Calculated properties

We ran DFT-r2SCAN on Co–W–B metallic glass (66 at.% Co, 6 at.% W and 28 at.% B) (remark: a learned potential made the glass; this method failed its lab check) and found that its phonon thermal conductivity at room temperature is 0.81 W m⁻¹ K⁻¹.

When amorphous Fe56P18Si16Ta10 is calculated with DFT-r2SCAN (remark: a learned potential made the glass; this method failed its lab check), the phonon thermal conductivity at room temperature is 0.66 W m⁻¹ K⁻¹.